- zinc-blende ZnSe (space group F-43m): SevenNet-l3i5 (machine-learned potential) unit-cell volume (8 atoms) 189.1 Å³
- B2 AuZn: DFT (PBE) volume of the conventional unit cell 32.45 Å³, number of atoms in the cell 2, volume per atom 16.22 Å³
- zirconium trichloride (ZrCl3) (space group P63/mcm, #193): HSE06+D3 unit cell volume (Z = 2) 204.9 Å³, volume per atom 25.61 Å³
- Ge3As2O9 (space group P63/m): r2SCAN meta-GGA unit cell volume 422.8 Å³, number of atoms in the cell 28
- L10 MnRh (space group P4/mmm): DFT-LDA conventional cell volume (2 atoms) 25.73 Å³, volume per atom 12.87 Å³
- CoPt2Cu (space group P4/mmm, #123): DFT (PBEsol) volume of the unit cell 52.39 Å³, number of formula units Z 1
- Co25Ni4 (space group I-43m, #217): r2SCAN meta-GGA unit cell volume (58 atoms) 629.3 Å³, volume per atom 10.85 Å³
- PbSi5C4Ge2 (space group P3m1, #156): HSE06 hybrid DFT unit cell volume (Z = 1) 175.6 Å³, volume per atom 14.63 Å³
- YIrSi (space group Pnma, #62): r2SCAN meta-GGA volume of the conventional unit cell 214.9 Å³, number of formula units Z 4
- RbFeSi2O6 (space group C2/c, #15): r2SCAN+U unit cell volume (Z = 4) 477.2 Å³
- GaAl3PSb3 (space group Cm, #8): PET-MAD-S 1.6 (machine-learned potential) volume of the conventional unit cell 430.4 Å³, number of formula units Z 2, volume per atom 26.90 Å³
- tin carbide (SnC) (space group P63mc, #186): WC cell volume V (Z = 4) 127.1 Å³, volume per atom 15.89 Å³